r2SCAN+rVV10 with HSE06 band edges predicts that the H interstitial (H_i) in B8 MgTe has a transition level above valence band (+1/-1) of 1.38 eV and a transition level below conduction band (+1/-1) of 0.13 eV.
DD-RSH-CAM predicts that La on Ta's site in LaTa3O9 (space group Pnma) (site 8d at 0.22 0.0 0.28) (remark: further charges may be stable) has a transition level above valence band (+2/-2) of 1.86 eV and a transition level below conduction band (+2/-2) of 3.42 eV.
DFT-HSE06 predicts that Li on Mg's site in MgCd7O8 (space group P3m1) (remark: further charges may be stable) has a transition level above valence band (+1/-1) of 0.35 eV and a transition level below conduction band (+1/-1) of 1.11 eV.
r2SCAN+rVV10 with HSE06 band edges gives S-site O (OS) in S2Si (space group #14) (atomic position 4e: 0.25, 0.14, 0.49) a transition level above valence band (+1/0) of 0.17 eV and a transition level below conduction band (+1/0) of 3.91 eV.
r2SCAN with HSE06 band edges gives interstitial Mg in Bi6MgO8(SO4)2 (space group C2) (remark: further charges may be stable) a transition level above valence band (+2/0) of 2.96 eV and a transition level below conduction band (+2/0) of 1.35 eV.
DFT-HSE06 predicts that the H interstitial (H_i) in Ga2Se2Te (space group #109) has a transition level above valence band (+1/-1) of 1.59 eV and a transition level below conduction band (+1/-1) of 0.93 eV.
DD-RSH-CAM gives a Sn vacancy defect (VSn) in antiperovskite Ca3OSn (remark: further charges may be stable) a transition level above valence band (+2/+1) of 0.18 eV, a transition level below conduction band (+2/+1) of 0.01 eV, a transition level above valence band (+1/0) of 0.19 eV and a transition level below conduction band (+1/0) of 0.00 eV.
DFT-HSE06 gives the N–N complex (NO–NO) in GaInO4Zn (space group #10) (ordered arrangement of the alloy atoms) (remark: N_O–N_O(+4) can rearrange into a lower defect; N_O–N_O(+4) may not be converged; N_O–N_O(+3) may not be converged) a transition level above valence band (+4/+3) of 1.35 eV and a transition level below conduction band (+4/+3) of 1.63 eV.